DFT results

We ran PET-OMat-S (machine-learned potential) on Nb3Si2 [P4/mbm] and found that its volume of the conventional unit cell (10 atoms) is 160.9 Å³.

We ran PET-OMat-S (machine-learned potential) on SnSi4C3Ge2 [I-4m2] and found that its unit cell volume (20 atoms) is 311.2 Å³.

When IrPtNi2Al4 [I4mm] is calculated with GGA-PBEsol, the unit-cell volume is 207.0 Å³ and the number of formula units Z is 2.

We ran r2SCAN meta-GGA on Bi4As2Se3S [Cm] and found that its cell volume (20 atoms) is 565.3 Å³.

We ran GGA-PBEsol on KHg4As3 [P4/mmm] and found that its unit cell volume (8 atoms) is 189.9 Å³.

When HfBe4C3 [R-3m] is calculated with r2SCAN meta-GGA, the conventional cell volume (hexagonal axes) is 198.7 Å³ and the number of formula units Z is 3.

When B2 TaRu [Pm-3m] is calculated with r2SCAN meta-GGA, the unit cell volume (2 atoms) is 31.53 Å³.

When L12 TiPt3 [Pm-3m] is calculated with r2SCAN meta-GGA, the unit cell volume is 60.28 Å³ and the number of formula units Z is 1.

We ran r2SCAN meta-GGA on Mn2PtGa [P4/mmm] and found that its cell volume (Z = 1) is 58.20 Å³.

We ran r2SCAN meta-GGA on Hf2V3Co [R-3m] and found that its cell volume V (hexagonal axes) is 277.8 Å³, its number of formula units Z is 3 and its volume per atom is 15.43 Å³.

When Ba2ZrPbO6 [P4/mmm] is calculated with GGA-PBE, the unit cell volume (10 atoms) is 157.7 Å³ and the volume per atom is 15.77 Å³.

When TaRuN2 [Pmm2] is calculated with HISS+SOC, the cell volume (Z = 1) is 44.58 Å³ and the volume per atom is 11.15 Å³.

When C20H40N4P2 [P-1] is calculated with r2SCAN+rVV10, the volume of the unit cell is 553.7 Å³, the number of formula units Z is 1 and the volume per atom is 8.390 Å³.

We ran r2SCAN+rVV10 on lithium tetraselenophosphate [Pmn21] and found that its cell volume V is 363.7 Å³ and its number of atoms in the cell is 16.

We ran GGA-PBEsol on Au5Al3 [Cmmm] and found that its volume of the unit cell is 259.3 Å³ and its number of formula units Z is 2.

We ran GGA-PBEsol on ScIn3GaN5 [Imm2] and found that its unit-cell volume is 286.9 Å³ and its number of formula units Z is 2.

We ran HSE06 hybrid DFT on ZnBeSe2 [I-42d] and found that its conventional cell volume is 317.8 Å³ and its number of formula units Z is 4.

When Ag6AlBi [Pmm2] is calculated with GGA-PBE, the conventional cell volume is 154.1 Å³ and the number of atoms in the cell is 8.

When Mg3ZnGe4As8 [P1] is calculated with HISS, the cell volume is 382.3 Å³ and the number of formula units Z is 1.

We ran GGA-PBE on CeNi11Sb [Imm2] and found that its unit-cell volume is 335.4 Å³ and its number of formula units Z is 2.

When Ga3AlN4 [P3m1] is calculated with PET-OMAD-S (machine-learned potential), the conventional cell volume is 89.25 Å³, the number of formula units Z is 1 and the volume per atom is 11.16 Å³.

We ran GGA-PBEsol on CdCoO2 [P4/nmm] (remark: not the ground state) and found that its unit cell volume is 89.70 Å³ and its number of formula units Z is 2.

We ran r2SCAN+U on KCoO2 [P4/nmm] and found that its unit cell volume is 114.2 Å³ and its number of atoms in the cell is 8.

We ran rSCAN on GeSb2Se2Te2 [R-3m] and found that its unit cell volume (hexagonal axes, 21 atoms) is 566.5 Å³.

When Cs2AgI [R-3m] is calculated with HSE06 hybrid DFT, the cell volume (hexagonal axes) is 719.6 Å³ and the number of atoms in the cell is 12.

When MoGeSi [I4mm] is calculated with PET-OMat-S (machine-learned potential), the unit cell volume is 86.68 Å³ and the number of formula units Z is 2.

We ran SevenNet-0 (machine-learned potential) on ordered Hg0.8Zn0.2S [I-4m2] and found that its volume of the unit cell (20 atoms) is 512.5 Å³ and its volume per atom is 25.63 Å³.

When FeSi-type PdGa is calculated with GGA-PBEsol, the unit cell volume is 116.3 Å³, the number of formula units Z is 4 and the volume per atom is 14.54 Å³.

When CuIn4GaO8 [F-43m] is calculated with MACE-MPA-0 (machine-learned potential), the volume of the conventional unit cell (56 atoms) is 738.3 Å³ and the volume per atom is 13.18 Å³.

We ran DFT-LDA on Na2LiSbSe4 [I-4] and found that its cell volume (16 atoms) is 404.6 Å³.

We ran PET-OMAD-S (machine-learned potential) on Ga3BP3Sb [P3m1] and found that its volume of the conventional unit cell (Z = 1) is 155.9 Å³.

We ran r2SCAN+rVV10 on tetragonal AIS and found that its conventional cell volume is 387.8 Å³ and its number of atoms in the cell is 16.